DFT results

Calculations on Mg2ZrIn [P4/mmm, No. 123] with r2SCAN meta-GGA yield a shear modulus G of 47.6 GPa, an elastic modulus of 117 GPa, a Poisson's ratio (μ) of 0.22, a density ρ of 4.94 g/cc, an incompressibility K of 70.2 GPa and a universal anisotropic index of 0.74.
Calculations on CaMgS2 [R-3m, No. 166] with r2SCAN+rVV10 yield a shear modulus G of 47 GPa and an elastic modulus of 115 GPa.
Calculations on RaAu [Pnma] with r2SCAN meta-GGA yield a shear modulus G of 14 GPa and an elastic modulus of 36 GPa.
Calculations on LaCuSi [P63/mmc, No. 194] with r2SCAN meta-GGA yield a shear modulus G of 48.0 GPa, an elastic modulus of 122 GPa, a Poisson's ratio (μ) of 0.27, a density ρ of 5.93 g/cc, an incompressibility K of 86.0 GPa and a universal anisotropic index of 0.32.
Calculations on Mn3Co6Ge2P [Cmcm, No. 63] with r2SCAN meta-GGA yield a shear modulus G of 97 GPa and an elastic modulus of 250 GPa.
With r2SCAN meta-GGA, we obtain for BaPa2O6 [Pnma] a shear modulus G of 44 GPa and an elastic modulus of 115 GPa.
Calculations on Ca2Pt3AuZn4 [P-4m2, No. 115] with r2SCAN meta-GGA yield a shear modulus G of 25.9 GPa, an elastic modulus of 71.7 GPa, a Poisson's ratio (μ) of 0.39, a density ρ of 10.1 g/cc, an incompressibility K of 102 GPa and a universal anisotropic index of 0.29.
With r2SCAN+rVV10, we obtain for HfGeS3 [Pnma, No. 62] a shear modulus G of 18.2 GPa, an elastic modulus of 45.0 GPa, a Poisson's ratio (μ) of 0.23, a density ρ of 5.02 g/cc, an incompressibility K of 24.4 GPa and a universal anisotropic index of 2.3.
Calculations on Nb2CoSi2 [C2/m, No. 12] with r2SCAN meta-GGA yield a shear modulus G of 122 GPa, an elastic modulus of 307 GPa, a Poisson's ratio (μ) of 0.26, a density ρ of 7.06 g/cc, an incompressibility K of 210 GPa and a universal anisotropic index of 0.24.
Calculations on Ta4Co5 [I4/mmm, No. 139] with r2SCAN meta-GGA yield a shear modulus G of 87.3 GPa, an elastic modulus of 231 GPa, a Poisson's ratio (μ) of 0.32, a density ρ of 13.6 g/cc, an incompressibility K of 217 GPa and a universal anisotropic index of 0.76.
With GGA-PBEsol, we obtain for Lu3AgCu2S6 [P31m, No. 157] a shear modulus G of 30 GPa and an elastic modulus of 81 GPa.
With r2SCAN+U, we obtain for InMoO4 [Cmmm, No. 65] a shear modulus G of 88.2 GPa, an elastic modulus of 232 GPa, a Poisson's ratio (μ) of 0.31, a density ρ of 6.31 g/cc, an incompressibility K of 205 GPa and a universal anisotropic index of 1.8.
With r2SCAN meta-GGA, we obtain for V6WRh [Cmmm] a shear modulus G of 68.6 GPa, an elastic modulus of 187 GPa, a Poisson's ratio (μ) of 0.36, a density ρ of 9.09 g/cc, an incompressibility K of 227 GPa and a universal anisotropic index of 0.93.
With r2SCAN meta-GGA, we obtain for CrFeCo2 [P4/mmm] a shear modulus G of 101 GPa, an elastic modulus of 251 GPa, a Poisson's ratio (μ) of 0.24, a density ρ of 8.21 g/cc, an incompressibility K of 162 GPa and a universal anisotropic index of 1.7.
Calculations on ordered In0.75Al0.25Sb [P-43m, No. 215] with r2SCAN+rVV10 yield a shear modulus G of 24 GPa and an elastic modulus of 63 GPa.
With GGA-PBEsol, we obtain for Sr11Ga4Sn3 [Fm-3m, No. 225] a shear modulus G of 18 GPa and an elastic modulus of 44 GPa.
Calculations on Y4ZnGa3 [Imm2] with r2SCAN meta-GGA yield a shear modulus G of 43.1 GPa, an elastic modulus of 107 GPa, a Poisson's ratio (μ) of 0.24, a density ρ of 5.49 g/cc, an incompressibility K of 69.4 GPa and a universal anisotropic index of 0.80.
Calculations on Cs3OCl [Pm-3m, No. 221] with r2SCAN meta-GGA yield a shear modulus G of 9 GPa and an elastic modulus of 22 GPa.
Calculations on AlOF [Pnma, No. 62] with r2SCAN meta-GGA yield a shear modulus G of 64.5 GPa, an elastic modulus of 160 GPa, a Poisson's ratio (μ) of 0.24, a density ρ of 3.33 g/cc, an incompressibility K of 103 GPa and a universal anisotropic index of 0.70.
With r2SCAN meta-GGA, we obtain for ZnGa2Al9 [P4/mmm, No. 123] a shear modulus G of 32.2 GPa, an elastic modulus of 85.8 GPa, a Poisson's ratio (μ) of 0.33, a density ρ of 3.88 g/cc, an incompressibility K of 85.0 GPa and a universal anisotropic index of 0.00.
Calculations on Pt3AuPb4 [P-3m1, No. 164] with r2SCAN meta-GGA yield a shear modulus G of 26 GPa and an elastic modulus of 72 GPa.
With r2SCAN meta-GGA, we obtain for Sc4AsPTe2 [P2/m, No. 10] a shear modulus G of 54.1 GPa, an elastic modulus of 133 GPa, a Poisson's ratio (μ) of 0.23, a density ρ of 5.01 g/cc, an incompressibility K of 80.9 GPa and a universal anisotropic index of 0.39.
With r2SCAN meta-GGA, we obtain for Ta2Ni3Al [P63/mmc, No. 194] a shear modulus G of 102 GPa, an elastic modulus of 263 GPa, a Poisson's ratio (μ) of 0.29, a density ρ of 11.8 g/cc, an incompressibility K of 211 GPa and a universal anisotropic index of 0.04.
Calculations on RbMo3Se3 [P63/m, No. 176] with r2SCAN meta-GGA yield a shear modulus G of 19.0 GPa, an elastic modulus of 47.9 GPa, a Poisson's ratio (μ) of 0.26, a density ρ of 5.87 g/cc, an incompressibility K of 25.1 GPa and a universal anisotropic index of 5.0.
Calculations on BeHg6 [R-3] with r2SCAN meta-GGA yield a shear modulus G of 5 GPa and an elastic modulus of 16 GPa.
Calculations on LuGa2 [Imma, No. 74] with r2SCAN meta-GGA yield a shear modulus G of 56.3 GPa, an elastic modulus of 139 GPa, a Poisson's ratio (μ) of 0.23, a density ρ of 9.20 g/cc, an incompressibility K of 85.6 GPa and a universal anisotropic index of 0.35.
With r2SCAN meta-GGA, we obtain for SrYScTe4 [P2/m] a shear modulus G of 22 GPa and an elastic modulus of 55 GPa.
With r2SCAN meta-GGA, we obtain for V5W2Al [I4/mmm, No. 139] a shear modulus G of 92.5 GPa, an elastic modulus of 243 GPa, a Poisson's ratio (μ) of 0.31, a density ρ of 9.58 g/cc, an incompressibility K of 218 GPa and a universal anisotropic index of 0.04.
Calculations on SrCoRhGe2 [I-4m2, No. 119] with r2SCAN meta-GGA yield a shear modulus G of 56.0 GPa, an elastic modulus of 136 GPa, a Poisson's ratio (μ) of 0.21, a density ρ of 7.14 g/cc, an incompressibility K of 75.7 GPa and a universal anisotropic index of 0.69.
Calculations on Sr2Cu4ZnSi3 [P-4m2, No. 115] with r2SCAN meta-GGA yield a shear modulus G of 46.4 GPa, an elastic modulus of 118 GPa, a Poisson's ratio (μ) of 0.27, a density ρ of 5.51 g/cc, an incompressibility K of 85.6 GPa and a universal anisotropic index of 0.55.
With r2SCAN+rVV10, we obtain for Cs2ZnInBi2 [P-4m2] a shear modulus G of 7 GPa and an elastic modulus of 20 GPa.
Calculations on Mn5AuS8 [F-43m, No. 216] with r2SCAN meta-GGA yield a shear modulus G of 12.1 GPa, an elastic modulus of 34.6 GPa, a Poisson's ratio (μ) of 0.42, a density ρ of 4.61 g/cc, an incompressibility K of 76.6 GPa and a universal anisotropic index of 26.